formula, space group, theory, result
orthorhombic Ag1 Se1 Sr1 Te2 Y1, Cmcm, r2SCAN+rVV10, electric field gradient Vzz at Ag 0.82 ×10²¹ V/m²; Ag-site field-gradient asymmetry parameter 0.97; electric field gradient Vzz at Sr -1.32 ×10²¹ V/m²; Sr-site field-gradient asymmetry parameter 0.21; magnitude of the Sr quadrupole coupling constant 9.75 MHz; maximum strontium nuclear quadrupole resonance (NQR) frequency 1.62 MHz
KNaZnO2, C2/c, r2SCAN, electric field gradient Vzz at K 2.73 ×10²¹ V/m²; K-site field-gradient asymmetry parameter 0.70; magnitude of the K quadrupole coupling constant 3.99 MHz; maximum potassium nuclear quadrupole resonance (NQR) frequency 2.15 MHz; electric field gradient Vzz at Na 1.71 ×10²¹ V/m²; Na-site field-gradient asymmetry parameter 0.49
monoclinic Ag2 O12 Te3 Ti1, C2/m, r2SCAN, electric field gradient Vzz at Ag 14.7 ×10²¹ V/m²; Ag-site field-gradient asymmetry parameter 0.13; electric field gradient Vzz at Ti -2.02 ×10²¹ V/m²; Ti-site field-gradient asymmetry parameter 0.93; magnitude of the Ti quadrupole coupling constant 12.0 MHz; maximum titanium nuclear quadrupole resonance (NQR) frequency 2.34 MHz
orthorhombic Bi4 Rb1 S6, Cmcm, r2SCAN+rVV10, electric field gradient Vzz at Rb 2.53 ×10²¹ V/m²; Rb-site field-gradient asymmetry parameter 0.13; magnitude of the Rb quadrupole coupling constant 8.17 MHz; maximum rubidium nuclear quadrupole resonance (NQR) frequency 4.10 MHz